Simulation summary

| Compound | Space group | Method | Result |
|---|---|---|---|
| CaLaMg4Pt2 | Amm2, orthorhombic | r2SCAN | ρλ along the worst axis 36.9 ×10⁻¹⁶ Ω m² |
| GeLaRuSi2 | I4mm, tetragonal | r2SCAN | ρλ along the worst axis 22.1 ×10⁻¹⁶ Ω m² |
| Au3Sr2 | R-3m, rhombohedral | r2SCAN | ρλ along the worst axis 23.4 ×10⁻¹⁶ Ω m² |
| CaScRuO6 | P-31c | r2SCAN | ρλ along the worst axis 196 ×10⁻¹⁶ Ω m²; transport spin polarization Pt 100 % |
| Sr2CuGe | P21/m | r2SCAN | ρλ along the worst axis 105 ×10⁻¹⁶ Ω m²; transport spin polarization Pt -27 % |
| GaRu2V2 | Cmcm, orthorhombic | r2SCAN | ρλ along the worst axis 78.1 ×10⁻¹⁶ Ω m² |
| Sc3BC3 | Cmcm | r2SCAN | ρλ along the worst axis 49.9 ×10⁻¹⁶ Ω m² |
| BaCa2CoLa | P4/mmm, tetragonal | r2SCAN | ρλ along the worst axis 115 ×10⁻¹⁶ Ω m²; transport spin polarization Pt -33 % |
| CoLa2MgTe | P4/mmm, tetragonal | r2SCAN+rVV10 | ρλ along the worst axis 23.7 ×10⁻¹⁶ Ω m² |
| Ni5SSn | P4/mmm, tetragonal | r2SCAN | ρλ along the worst axis 14.8 ×10⁻¹⁶ Ω m²; transport spin polarization Pt 18 % |
| Al3Co2Y | Cmcm, orthorhombic | r2SCAN | ρλ along the worst axis 20.2 ×10⁻¹⁶ Ω m² |
| Sc4Rh2InGa | R-3m | r2SCAN | ρλ along the worst axis 12.6 ×10⁻¹⁶ Ω m² |
| Al8CeCo2 | Pbam, orthorhombic | r2SCAN | ρλ along the worst axis 63.1 ×10⁻¹⁶ Ω m² |
| Ba5BiIn2 | I4/mcm, tetragonal | r2SCAN | ρλ along the worst axis 130 ×10⁻¹⁶ Ω m²; transport spin polarization Pt 9 % |
| Co4Ni2Rh3 | C2/m, monoclinic | r2SCAN | ρλ along the worst axis 9.61 ×10⁻¹⁶ Ω m²; transport spin polarization Pt 39 % |
| InMg3 | I4/mmm, tetragonal | r2SCAN | ρλ along the worst axis 9.86 ×10⁻¹⁶ Ω m² |
| Cu2Pd2Pt5 | C2/m, monoclinic | r2SCAN | ρλ along the worst axis 11.7 ×10⁻¹⁶ Ω m² |
| MnNa3Np2Te6 | C2/m, monoclinic | r2SCAN+rVV10 | ρλ along the worst axis 714 ×10⁻¹⁶ Ω m²; transport spin polarization Pt 100 % |
| Ga2NbV3 | C2/m, monoclinic | r2SCAN | ρλ along the worst axis 23.9 ×10⁻¹⁶ Ω m² |
| O5PaTc | C2/c, monoclinic | r2SCAN | ρλ along the worst axis 80.0 ×10⁻¹⁶ Ω m²; transport spin polarization Pt 100 % |
| Ca3In7Ni4 | C2/m, monoclinic | r2SCAN | ρλ along the worst axis 28.3 ×10⁻¹⁶ Ω m² |
| Mn2Te3Se | Pm | r2SCAN+rVV10 | ρλ along the worst axis 26.2 ×10⁻¹⁶ Ω m²; transport spin polarization Pt 63 % |
| Al2CrV6 | P-3m1, trigonal | r2SCAN | ρλ along the worst axis 28.6 ×10⁻¹⁶ Ω m² |
| AuCaPd2 | P4/mmm, tetragonal | r2SCAN | ρλ along the worst axis 15.8 ×10⁻¹⁶ Ω m² |